- rhombohedral NiCoCm2O6 (R-3, No. 148): r2SCAN+U cell volume V (hexagonal axes) 332.1 Å³, number of atoms in the cell 30, volume per atom 11.07 Å³
- tetragonal AlIn4Ag3La2 (P-4m2, No. 115): r2SCAN cell volume V 242.8 Å³, number of atoms in the cell 10, volume per atom 24.28 Å³
- rhombohedral ZnHgTe2 (R-3m, No. 166): r2SCAN cell volume V (hexagonal axes) 311.1 Å³, number of formula units Z 3
- Ag3AsSe3 (R3c): PBE cell volume V (hexagonal axes) 1052 Å³, number of formula units Z 6
- HoVO4 (I41/a): r2SCAN cell volume V (Z = 4) 278.4 Å³, volume per atom 11.60 Å³
- rhombohedral MoHg6Mg7Te13I (R3, No. 146): r2SCAN+rVV10 cell volume V (hexagonal axes) 2888 Å³, number of atoms in the cell 84, volume per atom 34.38 Å³
- CdHg3STe3 (Pmm2): PBEsol cell volume V 255.5 Å³, number of formula units Z 1
- hexagonal TaB2 (P63/mmc, No. 194): PBEsol cell volume V (Z = 4) 115.6 Å³, volume per atom 9.631 Å³
- rutile TaO2 (P42/mnm, No. 136): PBEsol cell volume V (Z = 2) 69.86 Å³, volume per atom 11.64 Å³
- tetragonal PdTaZr2 (P4/mmm, No. 123): r2SCAN cell volume V 77.48 Å³, number of atoms in the cell 4
- RuPtAgAl (F-43m): LDA cell volume V 231.9 Å³, number of atoms in the cell 16
- orthorhombic PbCsBr3 (Pnma, No. 62): PBEsol+D3 cell volume V (20 atoms) 724.4 Å³
- monoclinic Ga5AlP4As2 (Cm, No. 8): r2SCAN cell volume V 506.0 Å³, number of atoms in the cell 24, volume per atom 21.08 Å³
- tetragonal CoLaGe3 (I4mm, No. 107): r2SCAN+D4 cell volume V 183.9 Å³, number of atoms in the cell 10
- AgInS2 (P-4m2): CAM-B3LYP cell volume V 99.65 Å³, number of formula units Z 1
- C15 Cr2Zr: PBEsol cell volume V 350.4 Å³, number of atoms in the cell 24
- orthorhombic Hf2AlLiO6 (Pmm2, No. 25): PBE cell volume V (10 atoms) 129.1 Å³, volume per atom 12.91 Å³
- tetragonal MgPb4S3Se2 (I4mm, No. 107): PET-OMat-S (machine-learned potential) cell volume V 535.3 Å³, number of formula units Z 2
- half-Heusler RhHfAs (F-43m, No. 216): r2SCAN cell volume V 220.9 Å³, number of atoms in the cell 12
- monoclinic TiCr2Na2Se6 (C2/m, No. 12): r2SCAN cell volume V (Z = 2) 491.9 Å³
- alpha-Cr: PBEsol cell volume V 22.29 Å³, number of atoms in the cell 2
- rhombohedral Pt3IrSc2 (R-3m, No. 166): SOGGA cell volume V (hexagonal axes) 301.4 Å³, number of atoms in the cell 18
- tetragonal Ag4Ni (I4/mmm, No. 139): PET-OMat-S (machine-learned potential) cell volume V 162.8 Å³, number of formula units Z 2
- orthorhombic In5As2Sb3 (Immm, No. 71): SevenNet-0 (machine-learned potential) cell volume V 535.6 Å³, number of formula units Z 2
- triclinic Ta2AlScO8 (P1, No. 1): PBEsol cell volume V 124.4 Å³, number of atoms in the cell 12, volume per atom 10.37 Å³
- Cd2Zn3S4Te (R3m): PET-OMAD-S (machine-learned potential) cell volume V (hexagonal axes, 30 atoms) 685.8 Å³, volume per atom 22.86 Å³
- In6C3TeS2 (Cm): PBE cell volume V (Z = 2) 549.5 Å³
- monoclinic Sr3STeSe (P2/m, No. 10): r2SCAN cell volume V 384.7 Å³, number of formula units Z 2
- tetragonal SnGa4Sb2Te (I-4, No. 82): r2SCAN+rVV10 cell volume V (16 atoms) 464.5 Å³, volume per atom 29.03 Å³
- hexagonal GaInS3 (P63/mmc, No. 194): r2SCAN cell volume V (Z = 2) 211.5 Å³, volume per atom 21.15 Å³
- cubic Mg2Si (Fm-3m, No. 225): TM cell volume V 248.4 Å³, number of formula units Z 4
- hexagonal OsZrP (P-62m, No. 189): PBEsol cell volume V (Z = 3) 135.6 Å³